DFT results

* Sr₂Zr₂V₂O₁₁ (No. 155): r2SCAN V/N 15.8 Å³/atom
* Mg3Ga (I4/mmm): PBEsol V/N 20.3 Å³/atom
* Al4P3As (Amm2), -1.5% biaxial strain in the (010) plane: SCAN0 calculated lowest direct bandgap 2.819 eV
* Rb₄NpO₅ (No. 79): r2SCAN shifted to the HSE06 gap refractive index at 589 nm (E ⊥ c) 1.81, refractive index for 589 nm light polarised parallel to the c-axis 1.72